DFT results

Crystal, Symmetry, Functional, Remark, Result
Cu3Au-type Pd₃Sn, -, r²SCAN, -, volume of the unit cell (Z = 1) 64.37 Å³
γ-germanium monotelluride, "Pnma, No. 62", DFT-LDA, doubtful: this method may have relaxed the cell to another structure than the given one, volume of the unit cell 203.7 Å³; number of atoms in the cell 8
Zr2S, Cmcm, r²SCAN, -, volume of the unit cell 245.2 Å³; number of atoms in the cell 12; volume per atom 20.44 Å³
monoclinic Bi1 Cs1 Li1 Rb1, "P2₁/m, No. 11", SevenNet-l3i5+D3(BJ) (machine-learned potential), doubtful: it relaxed to a cell whose proportions differ from the given one's by over 8%, volume of the unit cell (8 atoms) 328.6 Å³
orthorhombic Mg2 S1 Se3 Zn2, "Pmm2, No. 25", GGA-PBEsol, -, volume of the unit cell 186.6 Å³; number of formula units Z 1; volume per atom 23.32 Å³
hexagonal Al1 C2 Ti2 V1, "P6₃mc, No. 186", HSE, -, volume of the unit cell 141.5 Å³; number of formula units Z 2; volume per atom 11.79 Å³
tetragonal Al1 N2 Sc1, "P4̄m2, No. 115", GGA-PBE, -, volume of the unit cell 50.26 Å³; number of formula units Z 1
orthorhombic SeO₂ (selenium(IV) oxide), "Fdd2, No. 43", r²SCAN, -, volume of the unit cell (Z = 8) 335.4 Å³
orthorhombic Ga1 In1 N2, "Pmc2₁, No. 26", PBE+D3, -, volume of the unit cell (8 atoms) 110.2 Å³
orthorhombic Cs1 Gd1 Te3 Zn1, "Cmcm, No. 63", r²SCAN, -, volume of the unit cell (Z = 4) 897.6 Å³; volume per atom 37.40 Å³
Ba3BiN, P63/mmc, HSE, -, volume of the unit cell (Z = 2) 343.7 Å³
filled skutterudite EuOs₄Sb₁₂, -, B3LYP, -, volume of the unit cell (Z = 2) 852.0 Å³; volume per atom 25.06 Å³
rhombohedral C5 Nb1 Ta4, "R3̄m, No. 166", r²SCAN, -, "volume of the unit cell (hexagonal axes, 30 atoms) 334.2 Å³"
RbAg2H3, Immm, GGA-PBEsol, -, volume of the unit cell 172.7 Å³; number of atoms in the cell 12
hexagonal ditungsten trinitride, -, rVV10, -, volume of the unit cell 115.5 Å³; number of atoms in the cell 10
LaSeS, P21/c, r²SCAN, -, volume of the unit cell 295.6 Å³; number of atoms in the cell 12; volume per atom 24.63 Å³
rock-salt chromium mononitride, "Fm3̄m, No. 225", r²SCAN+rVV10, -, volume of the unit cell (8 atoms) 70.56 Å³
tetragonal Ag3 Bi1 S4, "I4̄2m, No. 121", rev-vdW-DF2, -, volume of the unit cell 407.9 Å³; number of atoms in the cell 16; volume per atom 25.49 Å³
elpasolite Cs2NaYF6, Fm-3m, r²SCAN, -, volume of the unit cell 731.8 Å³; number of atoms in the cell 40; volume per atom 18.30 Å³
monoclinic Br4 Cl2 Ge1 Rb2, "C2/m, No. 12", PET-MAD-S 1.6+D3(BJ) (machine-learned potential), doubtful, volume of the unit cell (18 atoms) 532.8 Å³
hexagonal diamond silicon, -, MS0, -, volume of the unit cell 80.62 Å³; number of atoms in the cell 4
tetragonal As1 Mn1 Ru1, "P4/nmm, No. 129", r²SCAN, -, volume of the unit cell (Z = 2) 95.34 Å³
beta-NaFeO2-type lithium indium selenide, -, r²SCAN, -, volume of the unit cell (16 atoms) 422.7 Å³
rhombohedral In1 O6 Sc3, "R3, No. 146", GGA-PBEsol, -, "volume of the unit cell (hexagonal axes, Z = 3) 354.8 Å³; volume per atom 11.83 Å³"